crystalline AuZn<sub>3</sub> / r2SCAN / reaction volume change ΔV/V<sub>0</sub> (elements → compound): -0.62 % / formation enthalpy: -69.28 kJ/mol / energy with respect to the most stable combination of other phases: -23.16 kJ/mol / elastic modulus (E): 88.100 GPa / bulk modulus: 116.7 GPa / modulus of rigidity (G): 32.1 GPa
CuGa<sub>2</sub> co-doped with Au (1 of 7 Cu sites) and Pb (3 of 14 Ga sites) / r2SCAN (remark: it fails the test of stability) / reaction volume change ΔV/V<sub>0</sub> (elements → compound): -1.85 % / formation enthalpy: 0.00253 eV/atom / energy with respect to the most stable combination of other phases: 0.095 eV/atom
Cu-doped AuIn<sub>2</sub> (Cu on 1/7 Au sites) / r2SCAN / reaction volume change ΔV/V<sub>0</sub> (elements → compound): 0.59 % / formation enthalpy: -0.2769 eV/atom / energy with respect to the most stable combination of other phases: -0.0068 eV/atom
In-doped PdSn (In on 2/12 Sn sites) / r2SCAN / reaction volume change ΔV/V<sub>0</sub> (elements → compound): -8.36 % / formation enthalpy: -0.576 eV/atom / energy with respect to the most stable combination of other phases: -0.0010 eV/atom
Pb-doped Ni<sub>3</sub>Sn<sub>4</sub> (Pb on 1/12 Sn sites) / r2SCAN / reaction volume change ΔV/V<sub>0</sub> (elements → compound): -12.2 % / formation enthalpy: -0.212 eV/atom / energy with respect to the most stable combination of other phases: 0.028 eV/atom
Pt-doped Au<sub>3</sub>In (Pt on 5/18 Au sites) / r2SCAN (remark: it fails the test of stability) / reaction volume change ΔV/V<sub>0</sub> (elements → compound): -7.66 % / formation enthalpy: -0.2164 eV/atom / energy with respect to the most stable combination of other phases: 0.0570 eV/atom
crystalline PdSb<sub>2</sub> / r2SCAN / reaction volume change ΔV/V<sub>0</sub> (elements → compound): -11.15 % / formation enthalpy: -100.95 kJ/mol / energy with respect to the most stable combination of other phases: -16.77 kJ/mol / elastic modulus (E): 97.600 GPa / bulk modulus: 95.9 GPa / modulus of rigidity (G): 36.7 GPa
Co-doped AuSn<sub>4</sub> (Co on 1/4 Au sites) / r2SCAN / reaction volume change ΔV/V<sub>0</sub> (elements → compound): -2.41 % / formation enthalpy: -0.0589 eV/atom / energy with respect to the most stable combination of other phases: 0.020 eV/atom
PtAl co-doped with Pd (1 of 12 Pt sites) and Ga (3 of 12 Al sites) / r2SCAN / reaction volume change ΔV/V<sub>0</sub> (elements → compound): -8.84 % / formation enthalpy: -0.998 eV/atom / energy with respect to the most stable combination of other phases: 0.0026 eV/atom
Ni<sub>13</sub>In<sub>9</sub> co-doped with Cu (4 of 13 Ni sites) and Al (4 of 9 In sites) / r2SCAN / reaction volume change ΔV/V<sub>0</sub> (elements → compound): -10.4 % / formation enthalpy: -0.272 eV/atom / energy with respect to the most stable combination of other phases: 0.076 eV/atom
crystalline Ni<sub>3</sub>Al<sub>4</sub> / r2SCAN / reaction volume change ΔV/V<sub>0</sub> (elements → compound): -4.88 % / formation enthalpy: -441.7 kJ/mol / energy with respect to the most stable combination of other phases: -1.75 kJ/mol
Ni<sub>2</sub>Al<sub>3</sub> co-doped with Pd (4 of 8 Ni sites) and Sb (1 of 12 Al sites) / r2SCAN (remark: it fails the test of stability) / reaction volume change ΔV/V<sub>0</sub> (elements → compound): -2.15 % / formation enthalpy: -0.658 eV/atom / energy with respect to the most stable combination of other phases: 0.063 eV/atom
Fe-doped AuSn<sub>4</sub> (Fe on 1/4 Au sites) / r2SCAN / reaction volume change ΔV/V<sub>0</sub> (elements → compound): -1.55 % / formation enthalpy: -0.0337 eV/atom / energy with respect to the most stable combination of other phases: 0.0434 eV/atom
Bi-doped CoSn<sub>3</sub> (Bi on 12/24 Sn sites) / r2SCAN (remark: it fails the test of stability) / reaction volume change ΔV/V<sub>0</sub> (elements → compound): -8.77 % / formation enthalpy: 0.1030 eV/atom / energy with respect to the most stable combination of other phases: 0.11 eV/atom
Al-doped PtGa (Al on 1/12 Ga sites) / r2SCAN / reaction volume change ΔV/V<sub>0</sub> (elements → compound): -13.2 % / formation enthalpy: -0.712 eV/atom / energy with respect to the most stable combination of other phases: 0.00034 eV/atom
crystalline Co<sub>3</sub>Sn<sub>2</sub> / r2SCAN / reaction volume change ΔV/V<sub>0</sub> (elements → compound): -12.06 % / formation enthalpy: 13.95 kJ/mol / energy with respect to the most stable combination of other phases: 18.60 kJ/mol / elastic modulus (E): 131.800 GPa / bulk modulus: 123.8 GPa / modulus of rigidity (G): 49.8 GPa
crystalline Pt<sub>3</sub>Zn / r2SCAN / reaction volume change ΔV/V<sub>0</sub> (elements → compound): -2.00 % / formation enthalpy: -140.64 kJ/mol / energy with respect to the most stable combination of other phases: -18.60 kJ/mol / elastic modulus (E): 203.100 GPa / bulk modulus: 235.0 GPa / modulus of rigidity (G): 74.9 GPa
Cu2Al3 / r2SCAN / reaction volume change ΔV/V<sub>0</sub> (elements → compound): 2.93 % / formation enthalpy: -93.0 kJ/mol / energy with respect to the most stable combination of other phases: -0.90 kJ/mol / elastic modulus (E): 168 GPa / bulk modulus: 118 GPa / modulus of rigidity (G): 67 GPa
Ag<sub>3</sub>Sn co-doped with Pd (9 of 18 Ag sites) and Ga (2 of 6 Sn sites) / r2SCAN (remark: it fails the test of stability) / reaction volume change ΔV/V<sub>0</sub> (elements → compound): -8.54 % / formation enthalpy: -0.310 eV/atom / energy with respect to the most stable combination of other phases: 0.069 eV/atom
Ga-doped CuBi (Ga on 2/12 Bi sites) / r2SCAN (remark: it fails the test of stability) / reaction volume change ΔV/V<sub>0</sub> (elements → compound): -4.94 % / formation enthalpy: 0.1001 eV/atom / energy with respect to the most stable combination of other phases: 0.13 eV/atom
In-doped Pd<sub>3</sub>Ga<sub>7</sub> (In on 6/14 Ga sites) / r2SCAN / reaction volume change ΔV/V<sub>0</sub> (elements → compound): -6.16 % / formation enthalpy: -0.424 eV/atom / energy with respect to the most stable combination of other phases: 0.016 eV/atom
Au<sub>5</sub>Sn co-doped with Pd (10 of 20 Au sites) and In (2 of 4 Sn sites) / r2SCAN / reaction volume change ΔV/V<sub>0</sub> (elements → compound): -6.55 % / formation enthalpy: -0.288 eV/atom / energy with respect to the most stable combination of other phases: 0.036 eV/atom
Au3In2 with Pd on 5 of 12 Au sites / r2SCAN / reaction volume change ΔV/V<sub>0</sub> (elements → compound): -1.56 % / formation enthalpy: -0.359 eV/atom / energy with respect to the most stable combination of other phases: 0.012 eV/atom
Ni-doped CuSn (Ni on 2/10 Cu sites) / r2SCAN / reaction volume change ΔV/V<sub>0</sub> (elements → compound): -6.29 % / formation enthalpy: -0.1026 eV/atom / energy with respect to the most stable combination of other phases: -0.0065 eV/atom